compound; symmetry; method; result
hexagonal KPbP; P63mc, #186; r2SCAN+rVV10; "hole effective mass m_h* in the (001) plane 1.1 m₀; c-axis hole mass m_h,c 0.26 m₀"
FeCoPt2Ni2; P-6m2; PBEsol; "electronic density of states near the Fermi level (within about 0.2 eV) 0.852 states/eV per atom; electron spin polarization in an energy window around E_F -65.35 %; largest on-site spin moment 2.878 μB"